Simulation summary

Crystal, Space group, Method, Result
KNa2Sc3Se6, Cm, LDA, hole effective mass m_h* harmonically averaged over directions 0.379 m0; alloy formation enthalpy from the R3m parent compounds KScSe₂ and NaScSe₂ 8.871 meV atom⁻¹
Ca2MgS3, Immm, GGA-PBEsol, hole effective mass m_h* harmonically averaged over directions 0.491 m0; arithmetic mean of the Voigt and Reuss shear moduli 42.87 GPa; aggregate Young's modulus Y (VRH) 105.6 GPa; Poisson's ratio from the Hill-averaged bulk and shear moduli 0.232; longitudinal sound velocity v_l (polycrystalline) 6.771 km/s